DFT results

Crystal & Symmetry & Method & Width of the magnon spectrum [meV] \\
\hline
Y$_{4}$SiSb$_{2}$ & I$\bar{4}$2d & DFT-r2SCAN & 629 \\
Tl2AgMnBr5 & Cmc21, orthorhombic & r2SCAN+U+rVV10 & 1.3 \\
LuCrOS$_{2}$ & C2/m & DFT-r2SCAN & 37 \\
InTi$_{4}$Te$_{8}$ & R$\bar{3}$m & DFT-r2SCAN & 64 \\